crystal & system & functional & largest V–ligand distance in the first coordination shell [Å] & ⟨ε$_⊥$⟩ [%] \\
\hline
CrVO4-type InO$_4$V & -0.8% uniaxial strain parallel to [100] & r2SCAN & 1.770 & 0.355 \\